Simulation summary

| crystal | space group | system | method | remark | lowest optical-branch frequency at the BZ center (negative for an imaginary mode) [cm-1] |
|---|---|---|---|---|---|
| tetragonal Ag2HgSbTe4 | No. 121 | - | GGA-PBEsol | - | 23.85 |
| HfSnSe4 | Cmmm | - | GGA-PBEsol | - | -43.59 |
| FrCsAgTlCl6 | F-43m | - | PBEsol+SOC | - | 39.04 |
| orthorhombic intermetallic Ti3WPd2 | No. 65 | external pressure of 1.5 GPa | PET-MAD-S 1.6 (machine-learned potential) | - | 103.2 |
| monoclinic Mg7S2Se2Te3 | No. 12 | - | MACE-MPA-0 (machine-learned potential) | - | -55.03 |
| tetragonal HgZn4STe4 | No. 82 | - | HSE | - | 46.28 |
| CoPd2In2 | P3m1 | - | HSE | doubtful | 84.62 |
| 2H graphite (C) | - | shear strain of +3.6% between the [11-20] and [0001] directions | rVV10 | - | 43.60 |
| tetragonal TiNi2P2 (titanium nickel phosphide) | No. 139 | - | PET-OMat-S (machine-learned potential) | - | 135.5 |
| trigonal InAl3P3Sb | No. 156 | - | rev-vdW-DF2 | - | 48.18 |
| Cu8Ga | I4/mmm | - | MACE-MPA-0 (machine-learned potential) | - | 125.4 |
| orthorhombic HfTaNiSi3 (hafnium tantalum nickel silicide) | No. 38 | - | HSE12s | - | 119.7 |